First-principles data

Q: What does r²SCAN+rVV10 give for alpha-arsenic telluride(0 0 1) surface [C2/m] (As termination above Te)?
A: The depth of empty surface states below the conduction band minimum is 0.14 eV and the scalar surface stress ½ Tr f (positive if tensile) is 0.1 N/m.

Task: estimate the DFT (r2SCAN) result for the (111) surface of Sr3TiO5 [I4/mcm] (ending in half a plane of Sr2Ti2 over SrO3).
Answer: depth of empty surface states below the conduction band minimum 2.25 eV and scalar surface stress ½ Tr f (positive if tensile) 0.1 N/m